{"compound": "Ag(110) (Fm-3m) deposited on AlGaAs2(100) (P-4m2) [zincblende (110)]", "method": "r2SCAN+rVV10 with HSE06 band edges", "remark": "this method failed a lab check: a barrier's change between two metals on one substrate", "n-type SBH [eV]": 1.03, "p-type SBH [eV]": 0.718}
{"compound": "La/diamond(110) interface", "method": "r2SCAN with HSE06 band edges", "remark": "this method failed its lab check", "n-type SBH [eV]": 4.09, "p-type SBH [eV]": 1.20}
{"compound": "TaAs(001) (I41md) deposited on Sc4C3(100) (I-43d)", "method": "r2SCAN+rVV10 with HSE06 band edges", "remark": "this method failed a lab check: a barrier's change between two metals on one substrate", "n-type SBH [eV]": 0.60, "p-type SBH [eV]": 0.37}
{"compound": "PdAs2(111) (Pa-3) deposited on WSe2(0001) (P63/mmc)", "method": "r2SCAN+rVV10 with HSE06 band edges", "remark": "this method failed a lab check: a barrier's change between two metals on one substrate", "n-type SBH [eV]": 0.34, "p-type SBH [eV]": 1.08}
{"compound": "ScPt/Ge(001) interface", "method": "r2SCAN with HSE06 band edges", "remark": "this method failed its lab check", "n-type SBH [eV]": 0.28, "p-type SBH [eV]": 0.37}
{"compound": "Cu3Au(111)/LaAlO3(10−10) (rhombohedral perovskite structure) stack", "method": "r2SCAN+rVV10 with HSE06 band edges", "n-type SBH [eV]": 2.04}
{"compound": "Pb(111) (Fm-3m) deposited on GaPO4(0001) (P3121), lattice match 3", "method": "r2SCAN+rVV10 with HSE06 band edges", "remark": "this method failed a lab check: a barrier's change between two metals on one substrate", "n-type SBH [eV]": 2.31, "p-type SBH [eV]": 4.40}
{"compound": "LaSb(100) (Fm-3m) deposited on HgCdTe2(001) (P-4m2) [zincblende (100)]", "method": "r2SCAN+rVV10 with HSE06 band edges", "remark": "this method failed a lab check: a barrier's change between two metals on one substrate", "n-type SBH [eV]": 0.01, "p-type SBH [eV]": 0.42}